DFT results

| Crystal | Symmetry | Method | Result |
|---|---|---|---|
| Cd2Hg3S3Se2 | Imm2, no. 44 | HSE06 | cell volume V 542.7 Å³; number of atoms in the cell 20; volume per atom 27.13 Å³ |
| Sr2Zn2InGa5 | C2, no. 5 | PET-OMat-S (machine-learned potential) | cell volume 446.4 Å³; number of formula units Z 2 |
| Au3Cu | Imm2, no. 44 | r2SCAN | volume of the conventional unit cell (Z = 2) 129.7 Å³; volume per atom 16.21 Å³ |
| TlTaS3 | Pnma, no. 62 | vdW-DF3-opt2 | volume of the unit cell 458.0 Å³; number of atoms in the cell 20 |
| PaC | Fm-3m | r2SCAN | cell volume (Z = 4) 131.6 Å³; volume per atom 16.45 Å³ |
| ordered In0.25Ga0.75Sb | P-4m2, no. 115 | PBEsol+D3(BJ) | unit cell volume (8 atoms) 232.2 Å³; volume per atom 29.02 Å³ |
| CaNi2Si | P63/mmc | SevenNet-l3i5 (machine-learned potential) | volume of the conventional unit cell (Z = 2) 134.7 Å³ |
| SnSi2O6 | C2 | rigid-ion Morse (force field) | unit-cell volume 266.8 Å³; number of formula units Z 2 |
| LiTiNO | Pmmn, no. 59 | PET-OMAD-S (machine-learned potential) | volume of the conventional unit cell (8 atoms) 71.66 Å³ |
| Sc2Mg3Zr2 | Cmmm, no. 65 | r2SCAN | unit-cell volume 329.3 Å³; number of atoms in the cell 14 |
| barium (Ba) | Fm-3m, no. 225 | r2SCAN | unit cell volume (4 atoms) 268.3 Å³; volume per atom 67.07 Å³ |
| K3Y3AgMgGaSe3S6 | P1, no. 1 | r2SCAN | volume of the unit cell (Z = 1) 466.2 Å³ |
| MoW2Se9 | Cmmm, no. 65 | PBEsol | unit-cell volume 761.5 Å³; number of atoms in the cell 24 |
| V2RuCoSi2 | Pmn2_1, no. 31 | MACE-MPA-0 (machine-learned potential) | volume of the conventional unit cell (12 atoms) 155.0 Å³; volume per atom 12.91 Å³ |
| C8H8Br2CoN4 | I4_122, no. 98 | r2SCAN+rVV10 | cell volume V (92 atoms) 1097 Å³ |
| Li2NiFe3F12 | P2 | r2SCAN+U | conventional cell volume 197.8 Å³; number of formula units Z 1 |